Calculated properties

Formula & Space group & Case & Method & Remark & Result \\
\hline
AlCu2GaTe4 & I-4, No. 82 & Mg_Al defect & hybrid DFT (HSE06) & - & transition level above valence band (0/-1) 0.04 eV; transition level below conduction band (0/-1) 1.55 eV \\
O6Pb2SbY & C2/m, No. 12 & - & DFT (r2SCAN) & has imaginary modes & electronic permittivity 5.29; refractive index 2.30; birefringence 0.033; reflectance below the gap 0.155; electronic polarisability 20.1 Å³ per formula unit; highest polar longitudinal frequency 686 cm-1 \\